{"formula": "Sc4Ag3Zn", "sg": "P4/mmm", "xc": "DFT-r2SCAN", "Drude plasma energy ħΩ_p [eV]": 4.27, "RMS Fermi velocity [×10⁵ m/s]": 4.54, "λ × ρ0 [×10⁻¹⁶ Ω m²]": 12.6, "lowest free-carrier plasma energy [eV]": 3.50, "maximum plasma frequency [eV]": 4.61, "resistivity–mean free path product along the best axis [×10⁻¹⁶ Ω m²]": 11.0}
{"formula": "Mn5Ni", "sg": "P6_3/mmc", "xc": "DFT-PBEsol", "DOS near EF (about ±0.4 eV) [states/eV per atom]": 1.299, "spin polarisation in the vicinity of the Fermi level [%]": 11.37, "largest on-site spin moment [μ_B]": 2.632}